Calculated properties

| Crystal | Space group | Theory | ω_p [eV] | Fermi velocity v_F (rms) [×10⁵ m/s] | Product of resistivity and mean free path [×10⁻¹⁶ Ω m²] | Lowest Drude plasma frequency [eV] | Maximum plasma energy ħω_p [eV] | Electrical resistivity times electron mean free path (ρ·λ) for transport along the best axis [×10⁻¹⁶ Ω m²] |
|---|---|---|---|---|---|---|---|---|
| Ag3AlSn | P21/m | r²SCAN | 6.40 | 9.68 | 12.2 | 4.92 | 7.11 | 9.98 |
| Sr2RhSn8 | P4/mmm | r²SCAN | 3.30 | 6.58 | 32.1 | 2.59 | 3.60 | 27.8 |
| BaNiRh2 | R-3m | r²SCAN | 2.83 | 3.02 | 21.8 | 0.41 | 3.45 | 14.6 |
| Pt2AgGa2 | P4/mbm | r²SCAN | 5.47 | 9.33 | 16.8 | 4.99 | 5.70 | 15.7 |
| Sc3NbMn8 | P1 | r²SCAN | 1.01 | 0.86 | 44.7 | 0.84 | 1.15 | 35.4 |
| Sc3GeN | P4/mbm | r²SCAN | 3.03 | 3.22 | 18.5 | 2.97 | 3.14 | 16.1 |
| Nb2Mo3 | P4/mmm | r²SCAN | 7.59 | 8.32 | 7.49 | 7.07 | 7.84 | 7.04 |
| TlCrBr2F | P4/mmm | r2SCAN+U+rVV10 | 0.89 | 2.78 | 177 | 0.08 | 1.09 | 118 |
| La2Ni4GaSb3 | P-4m2 | r²SCAN | 3.99 | 5.03 | 16.4 | 3.21 | 4.33 | 13.7 |
| Y6ZnSi2 | Immm | r²SCAN | 1.31 | 1.85 | 56.9 | 1.15 | 1.39 | 49.6 |
| CoBr3 (cobalt tribromide) | C2/m | r2SCAN+U+rVV10 | 1.60 | 1.74 | 35.9 | 1.31 | 1.88 | 27.9 |
| Y4S3 | R-3m | r2SCAN+rVV10 | 2.53 | 4.01 | 32.3 | 1.93 | 2.78 | 27.1 |
| Y2NbPt3Ge4 | P-4m2 | r²SCAN | 3.32 | 4.89 | 24.9 | 1.03 | 4.00 | 17.2 |
| CaNi2Al3 | P6/mmm | r²SCAN | 3.97 | 4.85 | 16.5 | 3.18 | 5.21 | 10.9 |
| MnVS4 | P2/m | r2SCAN+rVV10 | 1.87 | 3.16 | 46.8 | 0.98 | 2.31 | 30.2 |
| ordered Ba0.5Ca0.5Pd | Amm2 | r²SCAN | 1.61 | 3.94 | 82.8 | 1.17 | 2.17 | 47.5 |